triclinic Tl₂(IO₃)₃ (P-1), oxygen vacancy (V_O), site 2i at 0.41 0.2 0.41; r²SCAN with HSE06 band edges (remark: further charges may be stable; From another starting structure this defect rearranged the whole cell, so a lower form exists, its energies are upper limits, and its levels may be wrong); ε(2+/0) − Ev: 1.19 eV; Ec − ε(2+/0): 1.77 eV
orthorhombic Mg₆Rh₅Sn (Immm); r2SCAN; electronic density of states N(EF) with SO coupling: 0.25 per eV per atom
Mg6ZrTe8 (Fm-3m); PBEsol; mean atomic volume: 27.2 Å³/atom
tetragonal Cu₂CrS₄ (P-42m), (0 0 1) facet, 2 S termination above Cu₂Cr; r²SCAN+rVV10; outward displacement of the outermost S atoms relative to the slab centre: 0.01 Å
double perovskite Ba₂GdRuO₆, 99Ru Mössbauer resonance; r2SCAN; Ru Mössbauer isomer shift with respect to ruthenium metal: 0.09 mm/s; Ru quadrupole interaction eQV_zz: 0.03 mm/s; ruthenium electric field gradient (Vzz): 0.40 ×10²¹ V/m²; EFG asymmetry (Ru): 0.03
monoclinic Y₅Te₆ (C2/m); r²SCAN+rVV10; B0: 52 GPa
monoclinic Cu₃TeS (P2₁/m); r²SCAN+rVV10; bandwidth of hyperbolic dispersion: 0.28 eV; mean ε2 over 800–2500 nm (interband only, no Drude term): 12
tetragonal La₂Mg (I4/mmm); r2SCAN; modulus of rigidity (G): 19.6 GPa; modulus of elasticity: 48.2 GPa; Poisson coefficient: 0.23; D_calc: 4.93 g/cc; bulk modulus: 29.6 GPa; A^U: 2.1
orthorhombic ErSi (Pnma); r²SCAN+rVV10, from the Fermi surface; mean plasma energy ħω_p: 3.83 eV
tetragonal Ca₈As₅Se (I-4); r²SCAN+rVV10 (remark: metallic, and in good metals electrons carry most of the heat); Pugh's ductility index (B/G): 1.72; longitudinal sound velocity vL: 4.93 km s⁻¹; S-wave velocity VS: 2.82 km s⁻¹; average sound velocity: 3.13 km s⁻¹; θ_Debye: 319 K; κph,min: 0.69 W/(m K)
LaI2Cl (Cmcm); r²SCAN+rVV10; average Bader volume of La: 21.8 Å³; average Bader volume of I: 45.2 Å³; average Bader volume of Cl: 32.8 Å³
BeAl2SiN4 (I-42m); Boltzmann equation in r²SCAN; relative coherence contribution to the lattice thermal conductivity at 300 K (BTE, r2SCAN): 0.29 %; ratio of largest to smallest principal lattice thermal conductivity at 300 K from the phonon Boltzmann equation at the r²SCAN level: 1.16; lattice thermal conductivity along the least conductive direction at 300 K (r2SCAN): 102 W/(m K); mean relative spectral width of the phonon modes at 300 K from Boltzmann transport theory at the r²SCAN level: 0.25 %; r2SCAN BTE lattice thermal conductivity at 300 K, averaged over x, y and z: 107.46 W/(m K)
2H-WSe₂, iridium at the tungsten position (Ir_W); HSE06; ε(+/0) − Ev: 0.69 eV; Ec − ε(+/0): 0.83 eV; ε(0/-) − Ev: 0.95 eV; Ec − ε(0/-): 0.57 eV
KOsH2Cl8 (P-1); r²SCAN+rVV10; net magnetization: 0.00 μB/atom
FeSbO4 (I41md); r²SCAN+U; D_calc: 6.03 g/cc; energy relative to competing phases: -80 meV atom⁻¹ [experiment: FeSbO4 (rutile, P42/mnm): density 6 g/cm³ (powder)]
tetragonal Ca₂Pd₃GeSi₄ (P-4m2); r2SCAN; formation energy from the elements: -0.62 eV atom⁻¹
tetragonal ScPt₂Si₂ (I4/mmm), on the lattice of ScNi2Si2; PBEsol; lowest Γ-point phonon frequency excluding acoustic modes (imaginary reported as negative): 95.71 cm^-1
In2PSb (Pmn21); PBEsol; formation energy from the elements: -0.09 eV atom⁻¹
rhombohedral CoSnF₆ (R-3); r²SCAN+U; maximum local spin magnetic moment μ_spin within a sphere: 2.66 μ_B
SrTh(PO4)2 (C2); r²SCAN + SOC; spin-splitting energy ΔE (VB): 8 meV; linear-in-k valence-band spin-splitting parameter: 0.13 eV Å; magnitude of the conduction-band spin splitting: 56 meV
LaRhCuSi2 (I-4m2); r2SCAN; lanthanum electric field gradient (Vzz): -0.67 ×10²¹ V/m²; EFG asymmetry (La): 0.00; absolute value of eQV_zz/h at the lanthanum nucleus: 3.31 MHz; position of the highest-frequency peak in the lanthanum NQR spectrum: 0.710 MHz; rhodium electric field gradient (Vzz): -2.73 ×10²¹ V/m²; EFG asymmetry (Rh): 0.00
F-43m InAs(100) on F-43m CuI(100), fit 2; r²SCAN+rVV10; minimum distance across the interface: 2.31 Å
triclinic VCl₃ (P-1); r²SCAN+U+rVV10 shifted to the HSE06 gap; long-wavelength index of refraction: 1.96; ε∞: 3.84; index of refraction at 589 nm: 2.03; birefringence in the long-wavelength limit: 0.157; birefringence (λ = 589 nm): 0.212; νd: 14
monoclinic In₅Ga₂Bi₅ (C2/m); r²SCAN+rVV10; interband ε2 at 0.5 eV: 147; interband ε2 at 0.75 eV: 95; interband ε2 at 1 eV: 68; interband ε2 at 1.25 eV: 53; interband ε2 at 1.5 eV: 39; interband ε2 at 2 eV: 23